Computed values

According to r²SCAN, BeZn5SSe5 in Pm has a hole mass (harmonic mean over directions) of 0.337 m_e.
At the HSE06 with spin–orbit coupling level, conduction-band electrons in α-Na2PtO3 shows a Seebeck coefficient at 300 K (doping 1e+18 per cm³) of -618 μV/K, a Seebeck coefficient at 300 K (doping 1e+19 per cm³) of -420 μV/K, a Seebeck coefficient at 300 K (doping 1e+20 per cm³) of -230 μV/K and a Seebeck coefficient at 300 K (doping 1e+21 per cm³) of -83 μV/K.
According to r2SCAN+U, YPtCrO5 in Pmn2_1 has a calculated band gap of 1.83 eV.
At the r2SCAN+rVV10 shifted to the HSE06 gap level, In2SiSe3 in P-1 shows a refractive index at 589 nm (at 29° from b) of 3.59, a refractive index at 589 nm (at 24° from a) of 3.67 and a refractive index at 589 nm (at 13° from c) of 3.93.
According to r²SCAN, Nd2S3 in Pnma (at 600 K) has a frequency below which heat is carried in 100 nm grains (50%) of 58 cm-1 and a frequency below which heat is carried in 100 nm grains (90%) of 134 cm-1.
According to r²SCAN, HfPd5As in P4/mmm has an interband ε2 (0.5 eV) of 25, an interband ε2 (0.75 eV) of 29, an interband ε2 (1 eV) of 19, an interband ε2 (1.25 eV) of 23, an interband ε2 (1.5 eV) of 29 and an interband ε2 (2 eV) of 27.
At the r²SCAN level, La4FeRu3As4O4 in P-4m2 shows a states at the Fermi level of 0.15 per eV per atom.
At the r²SCAN level, Sc2(SO4)3 in R-3c shows a mean Bader charge (Sc) of 2.25 e, a mean Bader charge (S) of 4.17 e and a mean Bader charge (O) of -1.42 e.
According to r²SCAN, CuAg2Au in I4/mmm has a states at the Fermi level of 0.27 per eV per atom.
At the r²SCAN level, Ca3In2Si4 in C2/m shows a states at the Fermi level of 0.18 per eV per atom.
At the r2SCAN+U level, Ca3Fe2Si4O14 in C2/c shows a hole mass (along c) of 1.3 m_e, a hole mass (along b) of 19 m_e and a hole mass (normal to the bc plane) of 22 m_e.
According to GGA-PBEsol, Fr2CuAgTiS4 in C222 has a hole mass (harmonic mean over directions) of 0.938 m_e, a shear modulus (Hill average) of 20.22 GPa, a Young's modulus (Hill average) of 50.38 GPa, a Poisson's ratio (Hill average) of 0.246 and a longitudinal speed of sound in a polycrystal of 3.264 km/s.
According to r²SCAN, YFe4P12 in Im-3 has an electrons per atom (filled shells, Y 4d) of 2.2, a band centre from the Fermi level (filled shells, Y 4d) of -4.21 eV, an electrons per atom (filled shells, Fe 3d) of 7.1, a band centre from the Fermi level (filled shells, Fe 3d) of -1.40 eV, an electrons per atom (filled shells, P 3p) of 3.4 and a band centre from the Fermi level (filled shells, P 3p) of -3.95 eV.
According to HSE, amorphous Si25.5Sc9.4O65.1 (remark: a learned potential made the glass) has a calculated gap with tail states of 5.552 eV.
At the r²SCAN level, BiAlO3 in R3m shows a field gradient Vzz (Bi) of -51.6 ×10²¹ V/m², a field gradient's asymmetry (Bi) of 0.00, a quadrupole coupling size (Bi) of 527 MHz, a highest NQR line (Bi) of 87.8 MHz, a field gradient Vzz (Al) of 0.44 ×10²¹ V/m² and a field gradient's asymmetry (Al) of 0.00.
According to r²SCAN, Ba2ScTaS6 in R-3m has an electron density of states mass of 0.30 m_e, an effective density of conduction states at 300 K of 4e+18 per cm³, a distance to the next conduction band of 0.57 eV, a hole mass of 0.77 m_e, a hole density of states mass of 0.79 m_e and an effective density of valence states at 300 K of 1.7e+19 per cm³.
According to r²SCAN, DyP5 in P2_1/m has an electron density of states mass of 0.72 m_e, an effective density of conduction states at 300 K of 1.5e+19 per cm³, a distance to the next conduction band of 0.73 eV, a hole mass of 0.74 m_e, a hole density of states mass of 0.76 m_e and an effective density of valence states at 300 K of 1.7e+19 per cm³.
At the r2SCAN shifted to the HSE06 gap level, BiMgIrO6 in P-31c shows a calculated onset above band gap of 0.00 eV, an onset of direct absorption at 10 per μm of 0.90 eV, a direct absorption at 589 nm of 31 per μm and an efficiency of an ideal solar cell 0.5 μm thick by direct absorption of 28.6 %.
At the r2SCAN+U+rVV10 level, C4H6Mn2O6 in P2_1/c shows an electrons per atom (filled shells, Mn 3d) of 5.2, a band centre from the valence band top (filled shells, Mn 3d) of -2.27 eV, an electrons per atom (filled shells, H 1s) of 0.5, a band centre from the valence band top (filled shells, H 1s) of -5.97 eV, an electrons per atom (filled shells, C 2p) of 2.3 and a band centre from the valence band top (filled shells, C 2p) of -6.23 eV.
At the r²SCAN level, LaZn2Ge2 in I4/mmm shows a unscreened plasma energy of free electrons of 6.52 eV, a least unscreened plasma energy over polarisations of 2.89 eV, a lowest plasmon of 13.62 eV, a plasmonic quality −ε1/ε2 at 633 nm of 0.34, a sunlight absorbed by an opaque piece of 33 % and a daylight through a 10 nm film of 21 %.
At the HSE level, CaBi2NbO6 in R3 (remark: doubtful: it includes the strain energy of another functional's geometry) shows an energy of formation of -1.98 eV/atom.
According to r2SCAN+rVV10, BiSc2Se5 in C2/m has a calculated least direct gap of 1.57 eV.
At the r²SCAN level, Y4NiAu3 in Amm2 shows a volume of 22.9 Å³/atom.
At the HSE level, TlFeTeO6 in P-31c shows a calculated band gap of 1.91 eV.
At the r²SCAN level, SnTaV3O12 in R3c (remark: without LO-TO splitting) shows a top optical phonon of 1056 cm-1.
According to r2SCAN+rVV10, CsDySiS4 in P2_12_12_1 has a mean electron mass of 1.60 m_e.
At the r2SCAN+rVV10 level, the (012) surface of Sc2NiSi in P21/m (no spin) shows a work function of 3.49 eV.
At the r²SCAN level, ScTiIr2 in P4/mmm shows a plasma frequency of 4.81 eV, a rms Fermi velocity of 5.34 ×10⁵ m/s, a resistivity times mean free path of 11.9 ×10⁻¹⁶ Ω m², a lowest plasma frequency of 3.50 eV, a highest plasma frequency of 6.69 eV and a resistivity times mean free path along best axis of 5.93 ×10⁻¹⁶ Ω m².
According to r2SCAN+rVV10, BaSrZnSe3 in Pnma has a nearest neighbours (Zn–Se) of 2.43 Å, a nearest neighbours (Sr–Se) of 3.16 Å and a nearest neighbours (Ba–Se) of 3.20 Å.
At the HSE level, P on the Si site (PSi) in Ag2CdSiTeSe3 in Cm (remark: further charges may be stable) shows a transition level above valence band (+1/-1) of 1.01 eV and a transition level below conduction band (+1/-1) of 0.20 eV.
At the r²SCAN level, a random solid solution of NbV0.75P0.25O5 in Pnma shows an energy of formation of -2.71 eV/atom.
According to r2SCAN+rVV10 with HSE06 band edges, P-3m1 Ge2Sb2Te5(0001) on R-3m Sb2Te3(0001) has a valence offset (film less substrate) of 0.0658 eV and a conduction offset (film less substrate) of 0.187 eV.